Simulation summary

monoclinic Ba4PdGa (space group C2/c, #15) by DFT (r2SCAN) → mean Bader charge (Ba) 0.89 e, mean Bader charge (Pd) -1.50 e, mean Bader charge (Ga) -2.04 e
orthorhombic Mg3Ag2Ga2 (space group Immm, #71) by DFT (r2SCAN) → mean Bader charge (Mg) 1.53 e, mean Bader charge (Ag) -1.55 e, mean Bader charge (Ga) -0.74 e
rhombohedral BiWO2 (space group R-3m, #166) by r²SCAN+U → mean Bader charge (Bi) 0.64 e, mean Bader charge (W) 1.99 e, mean Bader charge (O) -1.32 e
rhombohedral MnAgAu4Al2 (space group R-3m, #166) by DFT (r2SCAN) → mean Bader charge (Mn) 0.99 e, mean Bader charge (Ag) 0.14 e, mean Bader charge (Au) -1.15 e, mean Bader charge (Al) 1.73 e
rhombohedral NiPd2Sn4 (space group R-3m, #166) by DFT (r2SCAN) → mean Bader charge (Ni) -0.32 e, mean Bader charge (Pd) -0.75 e, mean Bader charge (Sn) 0.45 e
hexagonal Ti5CuBi3 (space group P6_3/mcm, #193) by DFT (r2SCAN) → mean Bader charge (Ti) 1.05 e, mean Bader charge (Cu) -1.10 e, mean Bader charge (Bi) -1.39 e
monoclinic HgTcO4F (space group C2/m, #12) by r²SCAN+rVV10 → mean Bader charge (Hg) 1.33 e, mean Bader charge (Tc) 2.63 e, mean Bader charge (O) -0.83 e, mean Bader charge (F) -0.65 e
orthorhombic ZrRhGa2 (space group Cmcm, #63) by DFT (r2SCAN) → mean Bader charge (Zr) 1.60 e, mean Bader charge (Rh) -1.31 e, mean Bader charge (Ga) -0.15 e
trigonal ordered Cs1.5Na0.5AgH3 (space group P-3m1, #164) by DFT (r2SCAN) → mean Bader charge (Cs) 0.77 e, mean Bader charge (Na) 0.85 e, mean Bader charge (Ag) -0.01 e, mean Bader charge (H) -0.53 e
monoclinic Hg2SnS (space group P2_1/m, #11) by r²SCAN+rVV10 → mean Bader charge (Hg) 0.00 e, mean Bader charge (Sn) 1.02 e, mean Bader charge (S) -1.02 e
rhombohedral ScHf3Fe8 (space group R3m, #160) by DFT (r2SCAN) → mean Bader charge (Sc) 1.45 e, mean Bader charge (Hf) 1.28 e, mean Bader charge (Fe) -0.66 e
YZrIr (space group Pnma) by DFT (r2SCAN) → mean Bader charge (Y) 1.58 e, mean Bader charge (Zr) 1.33 e, mean Bader charge (Ir) -2.91 e
monoclinic Sc2CrF8 (space group C2/m, #12) by r²SCAN+U → mean Bader charge (Sc) 2.26 e, mean Bader charge (Cr) 1.65 e, mean Bader charge (F) -0.77 e
Mo2Co3Si (space group P63/mmc) by DFT (r2SCAN) → mean Bader charge (Mo) 0.61 e, mean Bader charge (Co) -0.44 e, mean Bader charge (Si) 0.10 e
Ba2GaBiP (space group P21/m) by r²SCAN+rVV10 → mean Bader charge (Ba) 1.29 e, mean Bader charge (Ga) -0.08 e, mean Bader charge (Bi) -0.99 e, mean Bader charge (P) -1.50 e
Mg2In5 (space group I4/mmm) by DFT (r2SCAN) → mean Bader charge (Mg) 1.48 e, mean Bader charge (In) -0.59 e
monoclinic BaPd2Te4 (space group P2_1/m, #11) by r²SCAN+rVV10 → mean Bader charge (Ba) 1.44 e, mean Bader charge (Pd) -0.16 e, mean Bader charge (Te) -0.28 e
trigonal CaZnVF6 (space group P-31c, #163) by r²SCAN+U → mean Bader charge (Ca) 1.71 e, mean Bader charge (Zn) 1.51 e, mean Bader charge (V) 1.61 e, mean Bader charge (F) -0.81 e
triclinic KCu2TcCl8 (space group P-1, #2) by r²SCAN+U+rVV10 → mean Bader charge (K) 0.88 e, mean Bader charge (Cu) 0.83 e, mean Bader charge (Tc) 1.71 e, mean Bader charge (Cl) -0.53 e
rhombohedral Ba2CaNi3F12 (space group R-3m, #166) by r²SCAN+U → mean Bader charge (Ba) 1.74 e, mean Bader charge (Ca) 1.74 e, mean Bader charge (Ni) 1.48 e, mean Bader charge (F) -0.81 e
CaGeTe2 (space group Pm) by r²SCAN+rVV10 → mean Bader charge (Ca) 1.46 e, mean Bader charge (Ge) 0.43 e, mean Bader charge (Te) -0.94 e
rhombohedral HfTi4Nb2 (space group R-3m, #166) by DFT (r2SCAN) → mean Bader charge (Hf) -0.27 e, mean Bader charge (Ti) 0.49 e, mean Bader charge (Nb) -0.85 e
tetragonal ScZr2In (space group P4/mmm, #123) by DFT (r2SCAN) → mean Bader charge (Sc) 1.19 e, mean Bader charge (Zr) 0.25 e, mean Bader charge (In) -1.70 e
orthorhombic ordered V3W0.5Mo0.5 (space group Amm2, #38) by DFT (r2SCAN) → mean Bader charge (V) 0.37 e, mean Bader charge (W) -1.31 e, mean Bader charge (Mo) -0.92 e
rhombohedral LiDyS2 (space group R-3m, #166) by DFT (r2SCAN) → mean Bader charge (Li) 0.91 e, mean Bader charge (Dy) 1.95 e, mean Bader charge (S) -1.43 e
cubic Mo3As7 (space group Im-3m, #229) by DFT (r2SCAN) → mean Bader charge (Mo) 0.77 e, mean Bader charge (As) -0.33 e
monoclinic Eu2GeS4 (space group P2_1/m, #11) by DFT (r2SCAN) → mean Bader charge (Eu) 1.53 e, mean Bader charge (Ge) 1.39 e, mean Bader charge (S) -1.11 e
monoclinic PtGe (space group C2/m, #12) by DFT (r2SCAN) → mean Bader charge (Pt) -0.69 e, mean Bader charge (Ge) 0.69 e
monoclinic Cs4P2Se9 (space group C2/c, #15) by r²SCAN+rVV10 → mean Bader charge (Cs) 0.80 e, mean Bader charge (P) 0.53 e, mean Bader charge (Se) -0.47 e
triclinic C9H13Cl2N3O (space group P-1, #2) by r²SCAN+rVV10 → mean Bader charge (C) 0.15 e, mean Bader charge (H) 0.34 e, mean Bader charge (O) -1.26 e, mean Bader charge (N) -1.00 e, mean Bader charge (Cl) -0.77 e
YSc3Pt2 (space group Pmc21) by DFT (r2SCAN) → mean Bader charge (Y) 1.56 e, mean Bader charge (Sc) 1.48 e, mean Bader charge (Pt) -3.01 e
monoclinic Y2Ru2In3 (space group C2/m, #12) by DFT (r2SCAN) → mean Bader charge (Y) 1.61 e, mean Bader charge (Ru) -1.37 e, mean Bader charge (In) -0.16 e